DFT results

tau-boride Tm<sub>2</sub>Ni<sub>21</sub>B<sub>6</sub> / r2SCAN meta-GGA / CIE 1976 lightness: 78 / a* coordinate in CIELAB color space: 2 / CIELAB b* (+ yellow, − blue): 6 / chroma C*: 6
Ga1 Li2 in Cmcm, No. 63, -1% [010] uniaxial strain / r2SCAN+SOC / density of states within about 0.2 eV of the Fermi energy: 0.212 states/eV per atom / E<sub>strained</sub> − E<sub>unstrained</sub>: 0.269 meV per atom / σ<sub>uniaxial</sub> (tensile > 0): -0.562 GPa
Mo4 Ti2 V5 in C2/m, No. 12 / r2SCAN meta-GGA / Ti 3d PDOS at E<sub>F</sub> (states/eV/Ti atom): 1.08 / V 3d PDOS at E<sub>F</sub> (states/eV/V atom): 1.17 / Mo 4d PDOS at E<sub>F</sub> (states/eV/Mo atom): 0.70
Pu2C3-type Y<sub>2</sub>C<sub>3</sub>(100)/cubic CaSe(100) interface / r2SCAN+rVV10 / smallest cross-interface atomic separation: 2.54 Å / interfacial dipole: 0.266 eV
Eu2 I5 Rb1 in P2<sub>1</sub>/c, No. 14 / r2SCAN+rVV10 shifted to the HSE06 gap / direct-transition absorption onset at α = 1 × 10⁴ cm⁻¹: 3.68 eV / calculated E<sub>onset</sub> − E<sub>g</sub>: 0.16 eV / direct-transition absorption onset at α = 10 × 10⁴ cm⁻¹: 4.06 eV / linear absorption coefficient (direct transitions, 589 nm): 0.00 per μm / ideal PCE at 0.5 μm absorber thickness (direct transitions only): 0.7 %
Ag1 O6 Ru1 Sr2 in R3, No. 146 / r2SCAN meta-GGA / Curie temp.: 392 K / mean-field transition temperature T<sub>MF</sub>: 533 K / T<sub>CW</sub>: -297 K / magnon band width: 338 meV / spin-wave stiffness coefficient: 1700 meV Å² / magnetic exchange stiffness (A<sub>ex</sub>): 5.1 pJ/m
tetragonal CdSnP<sub>2</sub>(100)/cubic InP(100) interface, coincidence cell 2 / HSE06 hybrid DFT (remark: not checked against measurements) / valence band offset of the film with respect to the substrate: 0.05 eV / conduction band offset of the film with respect to the substrate: -0.14 eV
Co4 Ir1 Ni2 in R3m, No. 160, under biaxial strain of -1% in the (0001) plane / BEEF-vdW / magnetization M: 1.18 Bohr magnetons per atom
Na1 Pa1 S6 Y2 in R3, No. 146 / r2SCAN+rVV10 / electron effective mass m*: 25.00 mₑ
Ba3MgNb2O9 in P-3m1 / r2SCAN meta-GGA / largest principal value of the r2SCAN BTE lattice thermal conductivity tensor at 300 K: 5.31 W/m·K
amorphous P<sub>15</sub>Te<sub>50</sub>S<sub>35</sub> / r2SCAN+rVV10 (remark: a learned potential made the glass) / harmonic specific heat at 100 K: 0.207 J g⁻¹ K⁻¹ / harmonic specific heat at 150 K: 0.243 J g⁻¹ K⁻¹ / harmonic specific heat at 200 K: 0.264 J g⁻¹ K⁻¹ / harmonic specific heat at 250 K: 0.278 J g⁻¹ K⁻¹ / harmonic specific heat at 300 K: 0.287 J g⁻¹ K⁻¹ / harmonic specific heat at 400 K: 0.297 J g⁻¹ K⁻¹
orthorhombic potassium thioantimonate, 121Sb Mössbauer spectrum / r2SCAN+rVV10 / Sb isomer shift relative to InSb: 2.82 mm/s / quadrupole coupling eQV_zz at the Sb site: -0.51 mm/s / zz component of the Sb electric-field-gradient tensor in its principal axis system: 1.16 ×10²¹ V/m² / Sb quadrupolar asymmetry parameter η<sub>Q</sub>: 0.90
CrFe5Al2 in I4/mmm / DFT (PBEsol) / unit cell dimension a: 3.939 Å / c-axis lattice parameter: 11.32 Å / calculated density: 7.284 g/cm3 / mean nearest-neighbor separation: 2.404 Å / minimum first-shell coordination distance d<sub>min</sub> of Al: 2.465 Å / longest Al bond length in the first coordination shell: 2.836 Å
Co2 Ga5 La1 in Immm, No. 71 / WC (remark: doubtful: it includes the strain energy of another functional's geometry) / formation enthalpy: -0.48 eV per atom
Ca4PS2Cl in I4/mmm / r2SCAN meta-GGA / density of states effective mass for electrons: 0.72 mₑ / effective density of states in the conduction band at 300 K: 1.5e+19 cm^-3 / gap to the next-higher conduction band: 0.00 eV / effective mass of holes: 0.78 mₑ / density of states effective mass of holes: 1.2 mₑ / valence band effective density of states N<sub>v</sub> at 300 K: 3.5e+19 cm^-3
Au1 O2 Sc1 in P6<sub>3</sub>/mmc, No. 194 / r2SCAN meta-GGA / calculated density: 8.24 g/cm3 / energy relative to the most stable decomposition products: 17 meV per atom / energy of cohesion: 5.71 eV per atom
K3LaBi2S6 in C2/m / r2SCAN+rVV10 / ΔE<sub>hull</sub>: 0.0 meV per atom / energy of cohesion: 3.92 eV per atom / calculated density: 4.38 g/cm3 / SOC-corrected formation energy: -1.313 eV per atom
Ni3 S3 Se1 V1 in R3m, No. 160 / r2SCAN meta-GGA / d ln M/d ln V: 1.00 / bulk modulus (K): 49.7 GPa
Ag1 Al6 Cu3 in P3m1, No. 156 / LAK / calculated E<sub>g</sub>: 0.00 eV
Mn1 Sb5 U3 in P6<sub>3</sub>/mcm, No. 193, 121Sb Mössbauer spectrum / r2SCAN meta-GGA / average Mössbauer isomer shift (IS) referenced to InSb: 0.45 mm/s
2H-molybdenum sulfide selenide / r2SCAN+rVV10 and r2SCAN / stiffness matrix element C<sub>11</sub>: 208 GPa / stiffness matrix element C<sub>12</sub>: 52.7 GPa / stiffness matrix element C<sub>13</sub>: 11.2 GPa / stiffness matrix element C<sub>33</sub>: 50.3 GPa / stiffness matrix element C<sub>44</sub>: 16.0 GPa
Ca1 Se3 Sn2 in Immm, No. 71 / HSE06 hybrid DFT / calculated E<sub>g</sub>: 0.75 eV
Hf3Al7 in C2/m / r2SCAN meta-GGA / density of states at the Fermi level: 0.37 per eV per atom
Lu1 Ni1 O3 Rb1 in Cmcm, No. 63 / r2SCAN+U / number of 3d electrons per nickel atom in filled states: 8.2 / occupied Ni 3d band centre relative to the VBM: -3.62 eV / number of 2p electrons per oxygen atom in filled states: 5.1 / occupied O 2p band centre relative to the VBM: -2.44 eV
InAlTeO6 in P-31c / r2SCAN meta-GGA / ΔE<sub>hull</sub>: 12 meV per atom / energy of cohesion: 4.78 eV per atom / calculated density: 6.10 g/cm3 / SOC-corrected formation energy: -1.960 eV per atom
Al5 Co1 Sc1 in P4/mmm, No. 123 / r2SCAN meta-GGA / maximum phonon frequency: 398 cm⁻¹ / average phonon frequency: 260 cm⁻¹ / Debye temperature from the mean phonon frequency: 499 K / largest phonon band gap: 0 cm⁻¹ / zero-point energy: 48.3 meV per atom / mass-specific isochoric heat capacity at 298 K: 0.637 J g⁻¹ K⁻¹
AuGaS2 in Cc, Ga on S's site, site 4a at 0.17 0.38 0.18 / r2SCAN with HSE06 band edges (remark: further charges may be stable) / free-to-bound emission linewidth at 300 K (electron capture in charge state 0): 0.38 eV
SrTiBr6 in R-3m / PET-MAD-S 1.6 (machine-learned potential) / formation enthalpy: -1.81 eV per atom
CaZn2(AsO4)2·4H2O in Pc / r2SCAN meta-GGA / zz component of the Ca electric-field-gradient tensor in its principal axis system: 0.66 ×10²¹ V/m² / Ca quadrupolar asymmetry parameter η<sub>Q</sub>: 0.45 / magnitude of the Ca quadrupole coupling constant: 0.648 MHz / highest nuclear quadrupole resonance frequency of calcium: 0.136 MHz
Ba4 F6 O1 in P4<sub>2</sub>/nmc, No. 137 / r2SCAN meta-GGA / Fröhlich α (electrons): 3.90 / polaron binding energy E<sub>pol</sub> (electron): 181 meV / electron polaron effective mass: 1.4 mₑ / average longitudinal optical (LO) phonon energy: 44 meV
Br6 In2 Na1 Pb1 in R3, No. 146 / r2SCAN+rVV10 / E(VB) − E(VB−1) in the spin channel of the valence-band maximum: 1.04 eV
Cl4 Cu1 Sr1 Tl1 in P2<sub>1</sub>/m, No. 11 / r2SCAN+rVV10 / zz component of the Tl electric-field-gradient tensor in its principal axis system: -6.76 ×10²¹ V/m² / Tl quadrupolar asymmetry parameter η<sub>Q</sub>: 0.36 / zz component of the Sr electric-field-gradient tensor in its principal axis system: 4.57 ×10²¹ V/m² / Sr quadrupolar asymmetry parameter η<sub>Q</sub>: 0.67 / magnitude of the Sr quadrupole coupling constant: 33.7 MHz / highest nuclear quadrupole resonance frequency of strontium: 5.41 MHz